Task: estimate the PBEsol+DMFT at 600 K result for CrIrO4 (space group Cmmm).
Answer: magnetic-ion character at the poorer band edge in DMFT, set to 0 if gapless or if a wide band determines the gap 0.00 %

Q: What does PBEsol+DMFT at 600 K with a fixed double counting give for V2Fe4Si5 (space group Ibam) (double counting: fixed, kelvin: 600)?
A: The magnetic-ion character at the poorer band edge in DMFT, set to 0 if gapless or if a wide band determines the gap is 0.00 %.

Task: estimate the PBEsol+DMFT at 600 K with a fixed double counting result for NbFe2C2 (space group P-3m1) (double counting: fixed, bands: pbesol, kelvin: 600).
Answer: magnetic-ion character at the poorer band edge in DMFT, set to 0 if gapless or if a wide band determines the gap 0.00 %

Q: What does r2SCAN+DMFT at 600 K with a fixed double counting give for Fe2CoNi3B3 (space group Fmmm) (double counting: fixed, bands: r2scan, kelvin: 600)?
A: The magnetic-ion character at the poorer band edge in DMFT, set to 0 if gapless or if a wide band determines the gap is 0.00 %.

Q: What does r2SCAN+DMFT at 600 K with a fixed double counting give for La3Ni2In3 (space group C2/m)?
A: The magnetic-ion character at the poorer band edge in DMFT, set to 0 if gapless or if a wide band determines the gap is 0.00 %.

Task: estimate the r2SCAN+DMFT at 600 K with a fixed double counting result for Fe5Co (space group Cmmm).
Answer: magnetic-ion character at the poorer band edge in DMFT, set to 0 if gapless or if a wide band determines the gap 0.00 % and average long-lived magnetic moment of the Fe atoms from DMFT 1.86 Bohr magnetons

Task: estimate the PBEsol+DMFT at 600 K with a fixed double counting result for Hf2Mo2C3 (space group C2/m).
Answer: magnetic-ion character at the poorer band edge in DMFT, set to 0 if gapless or if a wide band determines the gap 0.00 %

Task: estimate the PBEsol+DMFT at 600 K result for VO (space group Pmmn).
Answer: magnetic-ion character at the poorer band edge in DMFT, set to 0 if gapless or if a wide band determines the gap 92 %

Task: estimate the r2SCAN+DMFT at 600 K with a fixed double counting result for HfMo2 (space group P63/mmc).
Answer: magnetic-ion character at the poorer band edge in DMFT, set to 0 if gapless or if a wide band determines the gap 0.00 %

Q: What does PBEsol+DMFT at 600 K with a fixed double counting give for PrMnRhSi2 (space group I-4m2) (remark: 4f levels left out; 4f moments left out)?
A: The magnetic-ion character at the poorer band edge in DMFT, set to 0 if gapless or if a wide band determines the gap is 0.00 % and the average long-lived magnetic moment of the Mn atoms from DMFT is 2.88 Bohr magnetons.

Task: estimate the PBEsol+DMFT at 600 K with a fixed double counting result for ZrTi2Ni9 (space group R-3m).
Answer: magnetic-ion character at the poorer band edge in DMFT, set to 0 if gapless or if a wide band determines the gap 0.00 %

Q: What does r2SCAN+DMFT at 600 K with a fixed double counting give for Co3Ni (space group Pm-3m) (double counting: fixed, bands: r2scan, kelvin: 600)?
A: The magnetic-ion character at the poorer band edge in DMFT, set to 0 if gapless or if a wide band determines the gap is 0.00 % and the average long-lived magnetic moment of the Co atoms from DMFT is 0.71 Bohr magnetons.